Calculated properties

[r2SCAN+rVV10 with HSE06 band edges] monoclinic Sr2AlGeP (space group P21/m), La dopant on a Sr site, Wyck. 2e, frac. coords [0.23, 0.25, 0.96]: transition level above valence band (+1/0) = 0.67 eV, transition level below conduction band (+1/0) = 0.02 eV
[PBE0] HfZrO4 (space group Pc), interstitial H next to interstitial O, an ordered alloy: transition level above valence band (+1/-1) = 2.36 eV, transition level above valence band (-1/-3) = 4.59 eV
[HSE] orthorhombic silver metagermanate (space group P212121), Cl dopant on an O site, 4a site at (0.15, 0.92, 0.96) (remark: further charges may be stable): transition level above valence band (+1/0) = 1.23 eV, transition level below conduction band (+1/0) = 0.09 eV
[HSE] monoclinic K2AgAs3Se6 (space group P21/c), F dopant on a Se site, Wyck. 4e, frac. coords [0.09, 0.22, 0.06]: transition level above valence band (+1/-1) = 1.31 eV, transition level below conduction band (+1/-1) = 0.82 eV
[r²SCAN] beta-gallia (space group C2/m), Ti–N complex (Ti_Ga–N_O) (remark: N_O–Ti_Ga(+4) may not be converged): transition level above valence band (+4/+2) = -0.45 eV
[HSE] cubic ordered GaSb0.125As0.875 (space group F-43m), antisite As on the Ga sublattice, Wyck. 16e, frac. coords [0.13, 0.13, 0.13] (remark: further charges may be stable): transition level above valence band (+2/+1) = 0.36 eV, transition level below conduction band (+2/+1) = 0.55 eV, transition level above valence band (+1/0) = 0.69 eV, transition level below conduction band (+1/0) = 0.22 eV
[r2SCAN with HSE06 band edges] hexagonal SrCuAs (space group P63/mmc), Mg dopant on a Cu site: transition level above valence band (+1/0) = 0.51 eV, transition level below conduction band (+1/0) = 0.03 eV
[r2SCAN with HSE06 band edges] rhombohedral Ba2CaC6O6N6 (space group R-3), F dopant on an O site (remark: further charges may be stable): transition level above valence band (+1/-1) = 3.63 eV, transition level below conduction band (+1/-1) = 2.40 eV
[DD-RSH-CAM] triclinic AgBi3O2(PO4)2 (space group P1), antisite Bi on the Ag sublattice (remark: further charges may be stable): transition level above valence band (+2/+1) = 4.01 eV, transition level below conduction band (+2/+1) = 1.05 eV
[HSE] zircon lutetium vanadate, Cl dopant on an O site (remark: further charges may be stable): transition level above valence band (+1/0) = 2.98 eV, transition level below conduction band (+1/0) = 1.50 eV
[HSE] monoclinic Cu2MgSiTe3S (space group Cm), vacancy on the S sublattice: transition level above valence band (0/-1) = 1.45 eV, transition level below conduction band (0/-1) = 0.27 eV, transition level above valence band (-1/-2) = 1.59 eV, transition level below conduction band (-1/-2) = 0.13 eV
[r2SCAN with HSE06 band edges] rhombohedral CaGa2As2 (space group R-3m), Te dopant on an As site: transition level above valence band (+1/0) = 0.39 eV, transition level below conduction band (+1/0) = 0.01 eV
[PBE0] monoclinic zirconium oxide, Ti–Si complex (Ti_Zr–Si_Zr) (remark: the host may rearrange around Si_Zr–Ti_Zr(+2)): transition level above valence band (+2/+1) = 0.74 eV
[r²SCAN] monoclinic hafnium dioxide (space group P21/c), Sc–In complex (Sc_Hf–In_Hf) (remark: the host may rearrange around In_Hf–Sc_Hf(+1)): transition level above valence band (+1/0) = 0.64 eV
[r2SCAN with HSE06 band edges] hexagonal BaGa(BO3)F2 (space group P63/m), Er dopant on a Ba site (remark: 4f levels left out): transition level above valence band (+1/0) = 5.55 eV, transition level below conduction band (+1/0) = 1.67 eV
[r2SCAN with HSE06 band edges] wurtzite gallium(III) nitride (space group P63mc), H at an interstitial site: transition level above valence band (+1/-1) = 2.68 eV, transition level below conduction band (+1/-1) = 0.52 eV
[HSE] 4H-carborundum, vanadium dopant on a Si site: transition level above valence band (+1/0) = 1.08 eV, transition level below conduction band (+1/0) = 2.06 eV, transition level above valence band (0/-1) = 1.96 eV, transition level below conduction band (0/-1) = 1.18 eV
[HSE] amorphous Sc0.4O0.6, H dopant on an O site, site average (remark: this method failed its lab check; a learned potential made the glass): transition level above valence band (+1/0) = 4.84 eV, transition level below conduction band (+1/0) = 0.65 eV, transition level above valence band (0/-1) = 4.85 eV, transition level below conduction band (0/-1) = 0.64 eV, transition level above valence band (+1/-1) = 4.84 eV, transition level below conduction band (+1/-1) = 0.64 eV
[r2SCAN with HSE06 band edges] BeAl2SiN4 (space group I-42m), P on Si's site: transition level above valence band (+1/0) = 4.62 eV, transition level below conduction band (+1/0) = 0.07 eV
[HSE] beta-Li3TaO4 (space group C2/c), interstitial Ta: transition level above valence band (+1/0) = 4.97 eV, transition level below conduction band (+1/0) = 1.24 eV
[r2SCAN+rVV10 with HSE06 band edges] monoclinic Cs3Pr2PmS6 (space group C2/m), H at an interstitial site (remark: 4f levels left out): transition level above valence band (+1/-1) = 2.07 eV, transition level below conduction band (+1/-1) = 0.93 eV
[r²SCAN] zinc-blende GaAs (space group F-43m), N on As's site next to S on As's site (remark: the host may rearrange around N_As–S_As(-1)): transition level above valence band (+1/-1) = 1.04 eV
[r2SCAN with HSE06 band edges] K3Ge(OH)S3·H2O (space group P-1), O vacancy, site 2i at 0.46 0.51 0.21 (remark: further charges may be stable): transition level above valence band (+2/0) = 1.18 eV, transition level below conduction band (+2/0) = 3.10 eV
[r2SCAN with HSE06 band edges] monoclinic KCu3Te2 (space group C2/m), vacancy on the K sublattice: transition level above valence band (0/-1) = 0.03 eV, transition level below conduction band (0/-1) = 1.33 eV
[r2SCAN with HSE06 band edges] Hf2ON2 (space group P1), C on O's site, site 1a at 0.22 0.74 0.21 (remark: further charges may be stable): transition level above valence band (+4/-2) = 1.49 eV, transition level below conduction band (+4/-2) = 1.68 eV
[HSE] rhombohedral Ba2MgC6O6N6 (space group R-3), vacancy on the N sublattice (remark: further charges may be stable): transition level above valence band (+1/0) = 3.12 eV, transition level below conduction band (+1/0) = 2.58 eV, transition level above valence band (0/-1) = 4.08 eV, transition level below conduction band (0/-1) = 1.61 eV
[HSE] orthorhombic MgZn2S3 (space group Imm2), antisite Zn on the S sublattice, 4d site at (0, 0.17, 0.26) (remark: further charges may be stable): transition level above valence band (+2/+1) = 1.97 eV, transition level below conduction band (+2/+1) = 1.72 eV, transition level above valence band (+1/0) = 2.15 eV, transition level below conduction band (+1/0) = 1.54 eV, transition level above valence band (0/-1) = 3.32 eV, transition level below conduction band (0/-1) = 0.38 eV
[HSE] trigonal BaAg2S2 (space group P-3m1), vacancy on the Ag sublattice: transition level above valence band (0/-1) = 0.04 eV, transition level below conduction band (0/-1) = 1.92 eV
[r²SCAN] rutile SnO2 (space group P42/mnm), N on O's site next to a vacancy of O: transition level above valence band (+2/+1) = 0.56 eV
[r2SCAN+rVV10 with HSE06 band edges] Ba3Si2As4 (space group C2/c), N on As's site, site 8f at 0.25 0.2 0.29: transition level above valence band (+1/0) = 0.13 eV, transition level below conduction band (+1/0) = 1.19 eV
[r2SCAN with HSE06 band edges] hexagonal Y3CuGeSe7 (space group P63), Zr dopant on an Y site: transition level above valence band (+1/0) = 1.65 eV, transition level below conduction band (+1/0) = 0.41 eV
[r2SCAN with HSE06 band edges] YPS (space group Pnma), Cl on S's site, site 4c at 0.49 0.25 0.69: transition level above valence band (+1/0) = 0.89 eV, transition level below conduction band (+1/0) = 0.02 eV